DFT results

crystal; symmetry; functional; ρλ figure of merit along the worst transport axis [×10⁻¹⁶ Ω m²]
Zr2PS2; R-3m; r2SCAN+rVV10; 194
Co4Rh3Ir2; C2/m; r2SCAN; 20.3
InAu5Cu4; P4/mmm; r2SCAN; 11.7
Ga2Pt2Ca; I4/mmm; r2SCAN; 18.4